Simulation summary

TlCuHfSe3 [Pnma]
functional: r2SCAN+rVV10
volume of the conventional unit cell: 579.6 Å³
number of formula units Z: 4

intermetallic Ag₂CoSn [P6₃/mmc]
functional: hybrid DFT (HSE06)
remark: doubtful
conventional cell volume: 148.4 Å³
number of atoms in the cell: 8

Pt5Cu3 [R-3m]
functional: DFT-PBEsol
volume of the conventional unit cell (hexagonal axes, 24 atoms): 332.0 Å³

Ti2NbSi6 [C222]
functional: DFT (r2SCAN)
cell volume V (Z = 2): 255.2 Å³
volume per atom: 14.18 Å³

intermetallic BaSrZn₂ [R3m]
functional: DFT-PBEsol
unit cell volume (hexagonal axes): 420.2 Å³
number of atoms in the cell: 12
volume per atom: 35.02 Å³

AlGaGe₂Te₂ [R3m]
functional: hybrid DFT (HSE06)
cell volume V (hexagonal axes): 533.9 Å³
number of formula units Z: 3
volume per atom: 29.66 Å³

BrClI₂K₂Mg [Immm]
functional: DFT (r2SCAN)
unit-cell volume: 474.0 Å³
number of formula units Z: 2

intermetallic LaCuAl₃ [Fmm2]
functional: MACE-MPA-0 (machine-learned potential)
unit cell volume: 395.7 Å³
number of atoms in the cell: 20
volume per atom: 19.79 Å³

yttrium scandium selenide (YScSe₃) [Pnma]
functional: DFT (r2SCAN)
unit cell volume (Z = 4): 486.2 Å³

NbPt₂S₃Te₃ [Cm]
functional: rev-vdW-DF2
volume of the conventional unit cell: 423.5 Å³
number of formula units Z: 2

As₇Mn₆O₂₄Rb [P2₁/m]
functional: r2SCAN+U
volume of the unit cell: 1002 Å³
number of formula units Z: 2

NiAs-type AsMn
functional: PET-OMat-S (machine-learned potential)
conventional cell volume: 63.28 Å³
number of formula units Z: 2